Computed values

According to r²SCAN shifted to the HSE06 gap+SOC, In2CdPbBr6 (space group P4mm) has an onset of direct absorption at 1 per μm of 2.98 eV, a calculated onset above band gap of 0.38 eV, an onset of direct absorption at 10 per μm of 3.13 eV, a direct absorption at 589 nm of 0.00 per μm and an efficiency of an ideal solar cell 0.5 μm thick by direct absorption of 4.1 %.